Simulation summary

In₅Ga₂Sn₄ (space group C2/m, monoclinic), neutral V_{In} (9-fold site), 33-atom supercell
functional: GGA-PBEsol
density of states within about 0.4 eV of the Fermi level: 0.464 states/eV per atom

Lu2MgGe2 (space group P4/mbm)
functional: r²SCAN
absorption of a small sphere in water (400 to 700 nm): 11 μm²/μm³
absorption of a small sphere in water (700 to 1350 nm): 5.2 μm²/μm³

La₅InTe₈ (space group I-4, tetragonal)
functional: r2SCAN+rVV10
energy above hull: 20 meV/atom
cohesive energy: 4.84 eV/atom
density: 6.65 g/cm³
formation energy with spin-orbit coupling: -1.699 eV/atom

Ba4In2Te2Se5 (space group P4/mbm), In vacancy
functional: r2SCAN+rVV10 with HSE06 band edges
emission width at 300 K (electron capture at charge -2): 0.42 eV

Zr₃AsSe₃ (space group I4₁32, cubic)
functional: r²SCAN
bulk modulus: 74 GPa

Ca5(BO3)3F (space group Cm), B vacancy, site 2a at 0.35 0 0.68
functional: r2SCAN with HSE06 band edges
transition level above valence band (-2/-3): 3.96 eV
transition level below conduction band (-2/-3): 2.08 eV

Lu4Zn5Ge6 (space group Cmc21)
functional: r²SCAN
interband ε2 (3 eV): 22
interband ε2 (5 eV): 9.0

Na₂OsF₇ (space group C2/m, monoclinic)
functional: r²SCAN
density: 3.83 g/cm³
energy above competing phases: 106 meV/atom
cohesive energy: 4.01 eV/atom